TiVC [P3m1] by PBEsol -> cell volume V 34.69 Å³, number of formula units Z 1
PdAg₂Au [No. 123] by r2SCAN -> cell volume 66.64 Å³, number of atoms in the cell 4
SiSn [No. 119] by PBEsol -> volume of the conventional unit cell 83.97 Å³, number of formula units Z 2
TaMoCo [I4mm] by HSE06 (remark: doubtful) -> cell volume (Z = 2) 91.42 Å³
SiS₂ [No. 33] by HSE06+D3 -> volume of the conventional unit cell 247.9 Å³, number of formula units Z 4, volume per atom 20.66 Å³
ZnGePAs [I212121] by PBE -> unit cell volume (Z = 4) 351.2 Å³
MoNb₂W₃ [No. 123] by SCAN+rVV10 -> volume of the conventional unit cell 97.13 Å³, number of formula units Z 1, volume per atom 16.19 Å³
Sc₉Mg₃O₂ [No. 164] by r2SCAN -> volume of the conventional unit cell (Z = 1) 277.6 Å³
Sr4SnO5 [P1] by r2SCAN -> conventional cell volume (Z = 1) 171.5 Å³
GaAlN2 [P4/nmm] by r²SCAN+D3(BJ) -> unit cell volume 70.59 Å³, number of formula units Z 2
AgAlTe₂ [No. 122] by CHGNet 0.3.0 (machine-learned potential) -> unit cell volume 499.2 Å³, number of formula units Z 4
Co2AuCu3Sn6 [P312] by PBEsol -> volume of the conventional unit cell 219.2 Å³, number of formula units Z 1
Ba₇Hf₈S₂₃ [No. 7] by r²SCAN+rVV10 -> unit cell volume 1866 Å³, number of formula units Z 2, volume per atom 24.55 Å³
Pb₄SSeTe₂ [No. 10] by PBE -> unit-cell volume 254.6 Å³, number of formula units Z 1
TaW₂CN₂ [No. 38] by MACE-MPA-0 (machine-learned potential) -> cell volume 123.6 Å³, number of formula units Z 2
Ba₂UVO₆ [No. 166] by r²SCAN+U -> volume of the unit cell (hexagonal axes) 439.8 Å³, number of atoms in the cell 30, volume per atom 14.66 Å³